DFT results

When TiFe2Cr (space group No. 123) is calculated with r2SCAN meta-GGA (remark: doubtful; another spin order may be lower), the net moment is 2.63 μB/formula unit.
We ran r2SCAN meta-GGA on LaBe3N3 (space group No. 223) and found that its net moment is 0.00 μB/formula unit.
We ran r2SCAN+rVV10 on Ba2MgRh (space group No. 160) and found that its net moment is 0.6 μB/formula unit.
When Lu2HfO4F2 (space group No. 164) is calculated with HSE06 hybrid DFT, the net moment is 0.00 μB/formula unit.